DFT results

Calculations on monoclinic In$_{5}$NP$_{2}$As$_{2}$ [Cm] with DFT (PBEsol) yield a unit cell volume (20 atoms) of 480.3 Å³.
Calculations on D022 NbPd3 [I4/mmm] with PET-MAD-S 1.6 (machine-learned potential) yield a unit cell volume (Z = 2) of 122.4 Å³ and a volume per atom of 15.30 Å³.